Simulation summary

compound  space group  method  number of interstitial electrons per formula unit
CsK2O  P-1  r2SCAN+rVV10  0.33
Sc9Mg3O2  P-3m1  DFT-r2SCAN  1.64